{"formula": "Co1 F6 Fr2", "sg": "Fm-3m", "xc": "r2SCAN+U", "average Bader volume of Fr [Å3]": 39.3, "average Bader volume of Co [Å3]": 6.1, "average Bader volume of F [Å3]": 15.2}
{"formula": "Ga4 La1 Ru1", "sg": "Cmcm", "xc": "r²SCAN", "real relative permittivity (n² − k²) at 633 nm": -1.7, "imaginary part of the dielectric function at 633 nm": 23}
{"formula": "TiCoRuSn", "sg": "F-43m", "xc": "r²SCAN", "ħω_p (intraband, unscreened) [eV]": 2.90, "lowest plasmon energy [eV]": 19.45, "fraction of incident sunlight absorbed by an opaque specimen [%]": 50, "daylight transmittance of a 10 nm film [%]": 18, "average interband contribution to Im(ε) in the 800–2500 nm range": 16}
{"formula": "MgSe2", "sg": "P63/mmc", "xc": "r2SCAN+rVV10", "in-plane electron effective mass m*ab [mₑ]": 0.15, "electron effective mass me* along the c direction [mₑ]": 0.16}
{"formula": "ordered KIn₀.₇₅Ga₀.₂₅S₂", "sg": "P1", "xc": "GGA-PBEsol", "conduction-band effective mass [mₑ]": 0.32}
{"formula": "ordered Ga₀.₇₅Al₀.₂₅P₀.₂₅As₀.₇₅", "sg": "Pmm2", "xc": "r²SCAN", "lowest optical-branch frequency at the BZ center (negative for an imaginary mode) [cm^-1]": 73.11, "relative permittivity εr (electronic contribution, averaged over directions)": 10.12, "directionally averaged long-wavelength refractive index": 3.181}
{"formula": "AcPtAl2Ge", "sg": "I4mm", "xc": "r²SCAN", "EFG asymmetry parameter η at the Ge site": 0.00}
{"formula": "Ge2 Ni2 Yb1", "sg": "I4/mmm", "xc": "r²SCAN", "small-sphere absorption in water over the 400–700 nm range [μm²/μm³]": 24, "small-sphere absorption in water over the 700–1350 nm range [μm²/μm³]": 7.0}
{"formula": "Be1 Na1 O4 V1", "sg": "I-4", "xc": "HSE", "calculated smallest valence-to-conduction band separation at the same k-point [eV]": 5.35, "calculated band-gap energy (incl. SOC) [eV]": 5.27}
{"formula": "BaNb₇O₉(001) on AuSn(10-11)", "xc": "r2SCAN+rVV10", "work of separation [J/m2]": 1.10, "d_min (film–substrate) [Å]": 2.20, "ΔΦ (BaNb₇O₉ relative to AuSn) [eV]": -3.43}
{"formula": "TiNbSn2As2", "sg": "P4mm", "xc": "r²SCAN", "bulk modulus B0 [GPa]": 111}
{"formula": "S2 Sb3", "sg": "C2/m", "xc": "r2SCAN+D4", "interlayer sliding barrier [meV/Å^2]": 3.85}
{"formula": "Cu2 Se3 Si1", "sg": "P3₁", "xc": "r2SCAN+D4", "calculated energy gap [eV]": 0.6}
{"formula": "Ag2 Cd1 F4", "sg": "Cmmm", "xc": "r²SCAN", "conduction-band effective mass [mₑ]": 0.50}
{"formula": "W2N3", "sg": "Cm", "xc": "r²SCAN", "W 5d electron count per atom (filled states)": 3.8, "occupied W 5d band centre relative to EF [eV]": -4.98, "N 2p electron count per atom (filled states)": 4.0, "occupied N 2p band centre relative to EF [eV]": -5.15}
{"formula": "Si₃Ge(110) [diamond structure (100)]/lithium telluride (111) interface", "xc": "r2SCAN+rVV10 with HSE06 band edges", "VBO (Si₃Ge − Li₂Te) [eV]": 1.31, "CBO (Si₃Ge − Li₂Te) [eV]": -0.79}